Zr4AlN3 (P63/mmc) / MACE-MPA-0 (machine-learned potential) / unit-cell volume (Z = 2): 230.3 Å³
La2LuNbO7 (Ama2) / PBEsol / unit-cell volume (44 atoms): 605.0 Å³
trigonal Na3Al(BO3)2 (P-3m1) / r2SCAN / unit-cell volume (Z = 1): 126.6 Å³
trigonal Ti2Pt3S4Se6 (P3m1) / rev-vdW-DF2 / unit-cell volume (Z = 1): 307.6 Å³
Ag4ZnIn2 (C2/m) / r2SCAN / unit-cell volume (14 atoms): 268.9 Å³
tetragonal TlCuMnSe2 (I-4m2) / r2SCAN / unit-cell volume: 228.6 Å³ / number of formula units Z: 2
tetragonal MgTa2Ti (P4/mmm) / PBEsol / unit-cell volume (Z = 1): 71.67 Å³
Na8CmO6 (P-1) / r2SCAN / unit-cell volume (15 atoms): 204.1 Å³
cubic Ni2NbAl (Fm-3m) / LAK / unit-cell volume: 217.9 Å³ / number of atoms in the cell: 16
orthorhombic Sc7Ga2Te2 (Imm2) / r2SCAN / unit-cell volume: 501.2 Å³ / number of formula units Z: 2
ZnBe3Se4 (I-42m) / r2SCAN / unit-cell volume: 295.7 Å³ / number of formula units Z: 2
tetragonal BaMn2P2 (I4/mmm) / HSEsol / unit-cell volume: 212.9 Å³ / number of atoms in the cell: 10